CoPdNi (space group Imm2), +0.8% biaxial strain in the (001) plane | EAM (force field) | atomic volume: 12.6 Å³/atom
Cu2MgSiSSe3 (space group #8) | r2SCAN | atomic volume: 21.0 Å³/atom
Ni3AgIn4 (space group #229) | AM05 | atomic volume: 16.2 Å³/atom
Y3MgSn2 (space group Pmmn) | r2SCAN | atomic volume: 27.7 Å³/atom